Calculated properties

Within hybrid DFT (HSE06), InAlSb2 (P-4m2) (elements: Al and In) is found to have a formation energy E_f of the most favorable Al–In swap defect of -0.04 eV.